Simulation summary

MgAgSn (F-43m) by TPSS -> elastic stiffness coefficient c44 26.06 GPa, ν (Hill average) 0.341, polycrystalline longitudinal elastic wave velocity vl 3.827 km/s, transverse elastic wave velocity in the polycrystal 1.881 km/s, θD from the mean sound velocity 221.5 K
CsPH2 (P2_1/m, no. 11), gap: G0W0, wavelength: 589, thickness: 500 by r2SCAN with independent particles and G0W0's gap -> high-frequency dielectric constant ε∞ in the independent-particle approximation 2.78